Computed values

Compound; Symmetry; Method; Result
YAl2Sn2; Cmcm; r²SCAN; "V_zz(Y) 0.95 ×10²¹ V/m²; η of the EFG at Y 0.58"
Sr5YS6; C2/m; r²SCAN+rVV10; "V_zz(Y) -0.09 ×10²¹ V/m²; η of the EFG at Y 0.68"
tetragonal Pt5TiSi; P4/mmm; r²SCAN; "V_zz(Ti) 0.43 ×10²¹ V/m²; η of the EFG at Ti 0.00; magnitude of e²qQ/h at the Ti site 2.57 MHz; highest Ti NQR frequency 0.550 MHz; η of the EFG at Si 0.00"
orthorhombic SnLa2Si2; Cmmm; r²SCAN; "V_zz(La) 4.85 ×10²¹ V/m²; η of the EFG at La 0.32; magnitude of e²qQ/h at the La site 24.2 MHz; highest La NQR frequency 5.13 MHz; V_zz(Sn) -23.5 ×10²¹ V/m²; η of the EFG at Sn 0.85"
orthorhombic Co4ZrSc2Ge4; Immm; r²SCAN; "V_zz(Sc) 1.06 ×10²¹ V/m²; η of the EFG at Sc 0.86; magnitude of e²qQ/h at the Sc site 5.61 MHz; highest Sc NQR frequency 1.11 MHz; V_zz(Zr) -1.58 ×10²¹ V/m²; η of the EFG at Zr 0.57"
orthorhombic Zn2Au8Cu3; Cmmm; r²SCAN; "V_zz(Zn) -3.97 ×10²¹ V/m²; η of the EFG at Zn 0.11; magnitude of e²qQ/h at the Zn site 11.7 MHz; highest Zn NQR frequency 3.51 MHz"
tetragonal Fe2ScP2; I4/mmm; r²SCAN; "V_zz(P) 4.41 ×10²¹ V/m²; η of the EFG at P 0.00"
orthorhombic Al9Pt3Sr2; Cmcm; r²SCAN; "V_zz(Sr) -0.38 ×10²¹ V/m²; magnitude of e²qQ/h at the Sr site 2.82 MHz; highest Sr NQR frequency 0.467 MHz"
orthorhombic Cu2Fr2Cl5; Imma; r²SCAN+rVV10; "V_zz(Fr) -5.02 ×10²¹ V/m²; η of the EFG at Fr 0.72"
hexagonal RuVP; P-62m; r²SCAN; "V_zz(V) 6.02 ×10²¹ V/m²; η of the EFG at V 0.32; magnitude of e²qQ/h at the V site 7.57 MHz; highest V NQR frequency 1.61 MHz; V_zz(Ru) -2.56 ×10²¹ V/m²; η of the EFG at Ru 0.75"
CaFeIrP2; I-4m2; r²SCAN; "V_zz(P) 4.78 ×10²¹ V/m²; η of the EFG at P 0.51"
orthorhombic InPd3Ba4; Pmm2; r²SCAN; "V_zz(In) 12.1 ×10²¹ V/m²; η of the EFG at In 0.16; magnitude of e²qQ/h at the In site 226 MHz; highest In NQR frequency 37.6 MHz"
tetragonal AcSrON; P4/mmm; r²SCAN; "V_zz(O) -1.79 ×10²¹ V/m²; η of the EFG at O 0.00; magnitude of e²qQ/h at the O site 1.11 MHz; highest O NQR frequency 0.333 MHz; V_zz(N) 1.80 ×10²¹ V/m²; η of the EFG at N 0.00"
hexagonal Sn4Pd6La; P-6m2; r²SCAN; "V_zz(La) -5.32 ×10²¹ V/m²; η of the EFG at La 0.00; magnitude of e²qQ/h at the La site 26.5 MHz; highest La NQR frequency 5.68 MHz"
tetragonal GaFe14Si; P4/mmm; r²SCAN; "V_zz(Ga) -0.55 ×10²¹ V/m²; η of the EFG at Ga 0.00; magnitude of e²qQ/h at the Ga site 2.27 MHz; highest Ga NQR frequency 1.13 MHz; V_zz(Si) 0.37 ×10²¹ V/m²; η of the EFG at Si 0.00"
trigonal CuSrAtO6; P312; r²SCAN+U; "V_zz(Sr) -4.91 ×10²¹ V/m²; η of the EFG at Sr 0.00; magnitude of e²qQ/h at the Sr site 36.2 MHz; highest Sr NQR frequency 6.03 MHz; V_zz(Cu) 0.87 ×10²¹ V/m²; η of the EFG at Cu 0.05"